First-principles data

[r²SCAN] MnPd4PtAs (P4/mmm, No. 123): ΔE_hull = 0.0 meV atom⁻¹, cohesion energy = 4.49 eV/atom, density of states at the Fermi level = 0.26 per eV per atom, unrenormalized Sommerfeld coefficient γ0 = 4.34 mJ/(mol K²), theoretical density = 11.41 g/cm³, formation energy E_f calculated with spin–orbit coupling (SOC) = -0.448 eV/atom
[r²SCAN] BaPd2GeSb (P4/nmm, No. 129): ΔE_hull = 30 meV atom⁻¹, cohesion energy = 4.11 eV/atom, density of states at the Fermi level = 0.53 per eV per atom, unrenormalized Sommerfeld coefficient γ0 = 6.20 mJ/(mol K²), theoretical density = 7.93 g/cm³, formation energy E_f calculated with spin–orbit coupling (SOC) = -0.773 eV/atom
[r²SCAN] copper monoxide (CuO) (I4/m, No. 87): heat capacity at constant volume (50 K) = 6.4 J/(mol K), heat capacity at constant volume (100 K) = 17.2 J/(mol K), heat capacity at constant volume (200 K) = 32.4 J/(mol K), heat capacity at constant volume (298 K) = 40.0 J/(mol K), heat capacity at constant volume (600 K) = 47.0 J/(mol K), heat capacity at constant volume (1000 K) = 48.8 J/(mol K) [experiment: CuO (C2/c): heat capacity = 42.4 J/(mol K)]
[PBEsol+DMFT] Mo3InO9 (P6mm), +1.2% uniaxial strain along [0001]: Sommerfeld coefficient γ = 34.81 mJ/(mol K²)